Computed values

* O<sub>0.625</sub>Al<sub>0.25</sub>Hf<sub>0.125</sub> glass, F on the O site (F<sub>O</sub>), averaged over sites: HSE (remark: this method missed its lab check; a learned potential made the glass; only 1 of 6 sites gave a value) vertical charge transition level above the VBM, charge 0 to -1 5.39 eV, E<sub>C</sub> − E<sub>t</sub>, vertical transition 0 → -1 0.12 eV, vertical charge transition level above the VBM, charge -1 to 0 2.53 eV, E<sub>C</sub> − E<sub>t</sub>, vertical transition -1 → 0 3.01 eV
* Si–N glass (42.9 at.% Si and 57.1 at.% N), As on the N site (As<sub>N</sub>), averaged over sites: HSE (remark: this method missed its lab check in oxides; a learned potential made the glass) vertical charge transition level above the VBM, charge +1 to 0 1.58 eV, E<sub>C</sub> − E<sub>t</sub>, vertical transition +1 → 0 2.63 eV
* amorphous HfO2, Os on Hf's site, mean over sites: HSE (remark: this method missed its lab check; a learned potential made the glass) vertical charge transition level above the VBM, charge 0 to +1 1.72 eV, E<sub>C</sub> − E<sub>t</sub>, vertical transition 0 → +1 3.89 eV, vertical charge transition level above the VBM, charge 0 to -1 4.46 eV, E<sub>C</sub> − E<sub>t</sub>, vertical transition 0 → -1 1.15 eV, vertical charge transition level above the VBM, charge -1 to 0 2.40 eV, E<sub>C</sub> − E<sub>t</sub>, vertical transition -1 → 0 3.22 eV